Computed values

When BeGeNa2O4 (space group P2_1/c, no. 14) is calculated with DFT-r2SCAN, the electronic permittivity is 2.70, the ionic permittivity is 4.29, the refractive index is 1.64, the birefringence is 0.014, the reflectance below the gap is 0.059 and the electronic polarisability is 7.85 Å³ per formula unit.
When Cu6Se8SnW (space group F-43m, no. 216) is calculated with DFT-HSE06, the electronic permittivity is 7.24, the refractive index is 2.69, the birefringence is 0.000, the reflectance below the gap is 0.210 and the electronic polarisability is 58.1 Å³ per formula unit.
When weberite-type Ag2F7InNi is calculated with r2SCAN+U and HSE06 (remark: has imaginary modes), the electronic permittivity is 2.48, the refractive index is 1.57, the birefringence is 0.023, the reflectance below the gap is 0.050, the electronic polarisability is 12.2 Å³ per formula unit and the highest polar longitudinal frequency is 546 cm-1.
When melilite-type Be2Gd2GeO7 is calculated with DFT-HSE06, the electronic permittivity is 3.49, the refractive index is 1.87, the birefringence is 0.042, the reflectance below the gap is 0.092 and the electronic polarisability is 14.6 Å³ per formula unit.
When Ba2Bi2O5 (space group P2_1/c, no. 14) is calculated with DFT-HSE06, the electronic permittivity is 4.53, the refractive index is 2.13, the birefringence is 0.174, the reflectance below the gap is 0.130 and the electronic polarisability is 21.9 Å³ per formula unit.
We ran DFT-r2SCAN on HfZrO4 (space group P21) and found that its electronic permittivity is 4.87, its ionic permittivity is 18.8, its refractive index is 2.21, its birefringence is 0.059, its reflectance below the gap is 0.142 and its electronic polarisability is 9.09 Å³ per formula unit.
We ran r2SCAN and r2SCAN+rVV10 on PtSe2O5 (space group C2/c) and found that its electronic permittivity is 4.47, its ionic permittivity is 2.27, its refractive index is 2.11, its birefringence is 0.247, its reflectance below the gap is 0.128 and its electronic polarisability is 14.8 Å³ per formula unit.
We ran DFT-HSE06 on Ag2SeSiTe2 (space group Cmc2_1, no. 36) and found that its electronic permittivity is 8.48, its refractive index is 2.91, its birefringence is 0.186, its reflectance below the gap is 0.239 and its electronic polarisability is 28.5 Å³ per formula unit.